| Formula | Symmetry | System | Functional | Remark | Result | experiment |
|---|---|---|---|---|---|---|
| RbLuPo2 | No. 166 | - | r²SCAN+rVV10 | - | average volume per atom 38 Å³/atom | - |
| cubic spinel ZnIn2O4 | - | N at the O position | r²SCAN with HSE06 band edges | - | (+1/0) level relative to the valence band maximum 1.31 eV; (+1/0) level's depth below the conduction band minimum 1.64 eV; (0/−1) level relative to the valence band maximum 2.06 eV; (0/−1) level's depth below the conduction band minimum 0.89 eV | - |
| Sn2In2Te5 | No. 156 | P3m1 order with 21% unlike pairs | rMS-RPBEl | - | N(E) within ~0.4 eV of E_F 0.362 states/eV per atom | - |
| Rh3Ir5 | No. 123 | - | r²SCAN | - | formation energy from the elements 0.0 eV per atom | - |
| AgCrF4 | No. 14 | (001) surface, terminated by F over F and AgCr, from the bulk band edges | r²SCAN+U | - | surface electron affinity (EA) 4.4 eV | - |
| TiHfTaGe6 | No. 3 | at 3 GPa | HSE | - | N(E) within ~0.2 eV of E_F 0.234 states/eV per atom | - |
| La5Ni | No. 8 | - | r²SCAN | - | formation energy from the elements -0.1 eV per atom | - |
| KFeP2S7 | No. 5 | - | r²SCAN shifted to the HSE06 gap | - | refractive index in the long-wavelength limit 2.29; optical permittivity ε_opt 5.22; real part of the complex refractive index at 589 nm 2.54; optical birefringence (λ → ∞) 0.223; birefringence value (Δn) at λ = 589 nm 0.410; direct absorption edge (α = 1 μm⁻¹) 2.24 eV | - |
| YCo2In5 | No. 71 | - | r²SCAN | - | maximum sphere-projected spin moment 1.35 Bohr magnetons | - |
| LaCuPt2Zn2 | No. 66 | - | SevenNet-0 (machine-learned potential) | - | polycrystalline shear modulus in the Voigt-Reuss-Hill approximation 32.01 GPa; Young's modulus (Voigt–Reuss–Hill average) 88.73 GPa; maximum zone-centre vibrational frequency of the computational cell 239.8 cm-1; Poisson's ratio (Voigt–Reuss–Hill average) 0.386; longitudinal sound velocity v_l (polycrystalline) 3.923 km s⁻¹; transverse elastic wave velocity in the polycrystal 1.690 km s⁻¹ | - |
| La8Ge3Sb3 | No. 5 | - | r²SCAN+rVV10 | - | average partial charge on lanthanum by Bader partitioning 1.35 e; average partial charge on germanium by Bader partitioning -1.89 e; average partial charge on antimony by Bader partitioning -1.70 e | - |
| IrAl0.233Sc0.767 | Pm-3m | random alloy | r²SCAN | - | average volume per atom 16 Å³/atom | - |
| Y4PtIn3 | P4/mmm | - | r²SCAN | - | average interband ε₂ between 800 and 2500 nm 32 | - |
| RbNaNpO4 | No. 107 | - | r²SCAN | - | Np-projected spin moment magnitude from a calculation with spin-orbit coupling 0.86 Bohr magnetons | - |
| B71N29 glass (at.%, mass density 2.458 g cm⁻³) | - | - | r²SCAN+rVV10 | a learned potential made the glass; this method failed its lab check; its conductivities tend to be low | κ_AF at 100 K 0.463 W/m-K; κ_AF at 150 K 0.833 W/m-K; κ_AF at 200 K 1.18 W/m-K; κ_AF at 250 K 1.48 W/m-K; κ_AF at 400 K 2.06 W/m-K; κ_AF at 500 K 2.28 W/m-K | - |
| Ag2HgSiTe3Se | Cm | - | r²SCAN+rVV10 and r²SCAN | - | C46 -1.1 GPa | - |
| ScP2S6 | No. 146 | at 600 K | r²SCAN+rVV10 | - | median MFP of heat-carrying phonons 16 nm; median heat-carrier speed 2.4 km s⁻¹; τ_median of heat-conducting phonons 6.0 ps | - |
| NiAs-type MgTe | P63/mmc | +2% uniaxial strain along [11-20] | HSE | - | c 6.809 Å; mass density 4.803 g/cm^3; average distance from each atom to its closest neighbor 2.948 Å; shortest Te–neighbor distance in the first coordination shell 2.948 Å; largest Te–ligand distance in the first coordination shell 2.985 Å; mean lateral strain ε_lat -0.557 % | unstrained MgTe (wurtzite, P63mc): density 3.86 g/cm³ (calculated density) |
| CO2 | No. 136 | at 4 GPa | PBEsol+D3 | - | frequency of the lowest Γ-point optical mode (negative values denote imaginary frequencies) 143.3 cm-1 | - |
| Be2Si2P3As | No. 6 | P1 order with 50% unlike pairs | optB86b-vdW | doubtful: it includes the strain energy of another functional's geometry | formation energy from the elements -0.3 eV per atom | - |
| La2FeRu2 | No. 71 | - | r²SCAN | - | formation energy from the elements -0.1 eV per atom | - |
| Fe2NiPd9 | No. 123 | - | r²SCAN + spin-orbit coupling | - | Ni orbital moment for magnetization along the c axis 0.076 Bohr magnetons; orbital moment of Ni for a-axis magnetisation 0.089 Bohr magnetons | - |
| Mn2AuGa | No. 123 | - | r²SCAN | - | V_zz(Mn) -1.40 ×10²¹ V/m²; η_Q(Mn) 0.21; absolute value of eQV_zz/h at the manganese nucleus 11.2 MHz; frequency of the uppermost Mn NQR line 3.32 MHz; V_zz(Ga) -4.86 ×10²¹ V/m²; η_Q(Ga) 0.00 | - |
| Eu2SiS4 | P21/m | - | r²SCAN | - | formation energy from the elements -1.8 eV per atom | - |